orthorhombic V3C (space group Cmcm, no. 63) | r²SCAN | rigidity modulus: 145 GPa | elastic modulus: 366 GPa